DFT results

* N8Ti3Zr5 (R-3m, no. 166): DFT (r2SCAN) density 6.63 g/cm³, energy above competing phases 63 meV/atom, cohesive energy 6.94 eV/atom, states at Fermi level 0.39 per eV per atom
* InTi2N3 (P-3m1): DFT (r2SCAN) density 6.63 g/cm³, cohesive energy 5.49 eV/atom, states at Fermi level 0.296 per eV per atom